Calculated properties

W5Ta (space group Cmmm) by PBE => cell volume 196.9 Å³, number of atoms in the cell 12